r2SCAN+rVV10 predicts that Ta12WO33 [No. 5] has a calculated density of 7.58 g/cc, an E_hull (compound itself excluded from the hull) of 12 meV atom⁻¹ and a crystal binding energy relative to isolated atoms of 7.45 eV atom⁻¹.
r2SCAN meta-GGA gives Mn4IrPd3 [No. 99] a calculated density of 10.45 g/cc, an E_hull (compound itself excluded from the hull) of 162 meV atom⁻¹, a crystal binding energy relative to isolated atoms of 4.41 eV atom⁻¹ and a DOS at EF of 0.48 per eV per atom.